First-principles data

In$_2$AsAlN$_4$ (space group Pm); PBE; cell volume: 117.1 Å³; number of formula units Z: 1
SnTaS3 (space group P-1); r2SCAN+rVV10; unit cell volume: 1328 Å³; number of formula units Z: 12
LaPtSi (space group I4$_1$md); PET-OMat-S (machine-learned potential); unit cell volume: 268.6 Å³; number of atoms in the cell: 12
Al$_2$B$_4$N$_3$P$_3$ (space group Cm); PBEsol; cell volume: 250.2 Å³; number of formula units Z: 2
ordered Ga$_{0.5}$Al$_{0.5}$As (space group P1); PBEsol; cell volume: 183.9 Å³; number of atoms in the cell: 8; volume per atom: 22.99 Å³
RuIr$_2$ (space group P$\bar{3}$m1); vdW-DF3-opt1; cell volume V: 41.97 Å³; number of formula units Z: 1; volume per atom: 13.99 Å³
In$_2$Al$_2$N$_3$As (space group Pmm2); LDA; unit-cell volume: 120.5 Å³; number of atoms in the cell: 8; volume per atom: 15.06 Å³
Ni$_5$Pt$_3$Al$_2$ (space group Pm); PBEsol; cell volume V (10 atoms): 123.9 Å³; volume per atom: 12.39 Å³
ordered NbZr$_{0.5}$Ti$_{0.5}$O$_4$ (space group Pmm2); PBEsol; volume of the conventional unit cell (12 atoms): 124.0 Å³
Ce$_2$O$_2$S (space group P$\bar{3}$m1); SOGGA; unit cell volume: 86.92 Å³; number of formula units Z: 1
hexagonal WC (space group P-6m2); r²SCAN; volume of the conventional unit cell (2 atoms): 20.93 Å³; volume per atom: 10.46 Å³
Cd$_4$Bi (space group P$\bar{3}$m1); PBEsol; conventional cell volume: 118.3 Å³; number of atoms in the cell: 5
Li$_2$Mn$_3$SbO$_8$ (space group C2/m); PBE; cell volume: 313.5 Å³; number of atoms in the cell: 28
F (space group C2/m); rVV10; volume of the conventional unit cell (4 atoms): 55.51 Å³
Ta$_2$Pb (space group I4/mmm); r2SCAN+SOC; volume of the conventional unit cell (Z = 2): 118.1 Å³
Sr2LaTaO6 (space group C2/m); WC; unit cell volume: 300.3 Å³; number of formula units Z: 2
CaCdAsF (space group P4/nmm); r2SCAN+rVV10; unit cell volume (8 atoms): 152.1 Å³; volume per atom: 19.01 Å³
Cu$_2$GeSTe$_2$ (space group Imm2); PBEsol; cell volume (12 atoms): 278.4 Å³; volume per atom: 23.20 Å³
B2 YZn; PBEsol; cell volume: 43.58 Å³; number of formula units Z: 1
CsClF$_6$ (space group R$\bar{3}$); r²SCAN; unit cell volume (hexagonal axes): 413.7 Å³; number of atoms in the cell: 24; volume per atom: 17.24 Å³
AgGa2ZrO6 (space group P21/c); r²SCAN; cell volume (Z = 8): 937.6 Å³
SrGa$_2$Te$_4$ (space group I422); r²SCAN; unit cell volume (14 atoms): 469.4 Å³; volume per atom: 33.53 Å³
Mo$_2$VC (space group P6$_3$/mmc); HSE06; unit-cell volume (Z = 2): 104.4 Å³
Ba$_2$ZrTaO$_6$ (space group Fm$\bar{3}$m); PBEsol; volume of the unit cell (Z = 4): 561.6 Å³
Zn2SeTe (space group I-42d); mBEEF; unit-cell volume (16 atoms): 418.6 Å³
Ge$_3$Pb$_3$C$_2$ (space group R3m); PBE; unit cell volume (hexagonal axes, 24 atoms): 531.7 Å³
Y2PdAg (space group Amm2); SOGGA; cell volume V (8 atoms): 179.2 Å³
GaIn3As2PSb (space group Pm); HSE06; conventional cell volume (8 atoms): 223.8 Å³
NbAgIn$_2$ (space group P4/mmm); PBEsol; unit-cell volume (4 atoms): 75.48 Å³
β-antimony dioxide; r2SCAN+D4; unit cell volume (24 atoms): 305.0 Å³; volume per atom: 12.71 Å³
Co$_4$Ni$_3$PtB$_4$ (space group Amm2); PET-OMat-S (machine-learned potential); unit cell volume (Z = 2): 220.2 Å³
ordered Zn$_{0.75}$Cd$_{0.25}$Sn$_2$ (space group Pm$\bar{3}$m); PBEsol; unit cell volume (12 atoms): 303.0 Å³